formula	space group	functional	result
La6P2OSe3	C2/m	r²SCAN+rVV10	distance to the convex hull 84 meV atom⁻¹; cohesive energy (E_coh) 5.86 eV/atom; D(EF) 0.26 per eV per atom; unrenormalised electronic heat capacity coefficient 7.4 mJ/(mol K²); ρ_calc 6.11 g/cc
TiV6Cr2	C2/m	r2SCAN meta-GGA	distance to the convex hull 45 meV atom⁻¹; cohesive energy (E_coh) 4.37 eV/atom; D(EF) 1.23 per eV per atom; unrenormalised electronic heat capacity coefficient 26.19 mJ/(mol K²); ρ_calc 6.34 g/cc
Ba2Rh2Sn	C2/c, #15	r2SCAN meta-GGA	distance to the convex hull 0.0 meV atom⁻¹; cohesive energy (E_coh) 4.14 eV/atom; D(EF) 0.59 per eV per atom; unrenormalised electronic heat capacity coefficient 6.90 mJ/(mol K²); ρ_calc 7.46 g/cc; formation energy with SOC -0.501 eV/atom
InSbSeSn	R3m, #160	r²SCAN+rVV10	distance to the convex hull 110 meV atom⁻¹; cohesive energy (E_coh) 3.13 eV/atom; D(EF) 0.06 per eV per atom; unrenormalised electronic heat capacity coefficient 0.52 mJ/(mol K²); ρ_calc 5.71 g/cc; formation energy with SOC -0.229 eV/atom
ScNbAs	P4/nmm	r2SCAN meta-GGA	distance to the convex hull 88 meV atom⁻¹; cohesive energy (E_coh) 5.42 eV/atom; D(EF) 0.47 per eV per atom; unrenormalised electronic heat capacity coefficient 3.36 mJ/(mol K²); ρ_calc 6.38 g/cc
AsLa2Pt8	Amm2, #38	r2SCAN meta-GGA	distance to the convex hull 0.0 meV atom⁻¹; cohesive energy (E_coh) 6.05 eV/atom; D(EF) 0.41 per eV per atom; unrenormalised electronic heat capacity coefficient 10.6 mJ/(mol K²); ρ_calc 15.17 g/cc; formation energy with SOC -0.910 eV/atom
V3W2	C2/m, #12	r2SCAN meta-GGA	distance to the convex hull 5 meV atom⁻¹; cohesive energy (E_coh) 6.05 eV/atom; D(EF) 1.06 per eV per atom; unrenormalised electronic heat capacity coefficient 12.45 mJ/(mol K²); ρ_calc 12.1 g/cc; formation energy with SOC -0.055 eV/atom
Al4Ba2In3Mg	P-4m2, #115	r2SCAN meta-GGA	distance to the convex hull 46 meV atom⁻¹; cohesive energy (E_coh) 3.08 eV/atom; D(EF) 0.26 per eV per atom; unrenormalised electronic heat capacity coefficient 6.0 mJ/(mol K²); ρ_calc 4.70 g/cc